Calculations on perovskite yttrium scandate with hybrid DFT (HSE06) yield a M_tot of 0.00 μB per formula unit. With DFT (r2SCAN), we obtain for La8Rh5Cu (I-4, #82) a M_tot of 0.00 μB per formula unit. With DFT (PBEsol), we obtain for Co9Ag2Cu (Pm) (remark: another spin order may be lower) a magnetic moment per formula unit of 14.37 μB. With DFT (r2SCAN), we obtain for SrCaVMoO6 (Pc, #7) a total magnetic moment per formula unit of 0.00 μB. Calculations on Ge3TeSe2 (C2/m, #12) with r2SCAN+rVV10 yield a total spin moment of 0.00 μB per formula unit. Calculations on LiTlIn2Se4 (R-3m, #166) with r2SCAN+rVV10 yield a total magnetic moment of 0.00 μB per formula unit. Calculations on Pd4Cu5Al (P4/mmm, #123) with DFT (r2SCAN) yield a magnetic moment of 0.00 μB per formula unit. With DFT (r2SCAN), we obtain for Ta5C4 (I4/m, #87) a net moment per formula unit of 0.00 μB. With DFT (r2SCAN), we obtain for BaBeSi (P6_3/mmc, #194) a magnetic moment of 0.00 μB/formula unit. Calculations on Cr2Te3 (chromium(III) telluride) (P-31c, #163) with DFT (r2SCAN) yield a net magnetic moment of 6.0 μB/formula unit. With BEEF-vdW, we obtain for Eu2O2S (P-3m1, #164) a magnetic moment of 12.0 μB per formula unit. With DFT (r2SCAN), we obtain for AgTi2S4 (C2/m, #12) (remark: the magnetic order is undecided) a magnetic moment of 0.55 μB per formula unit.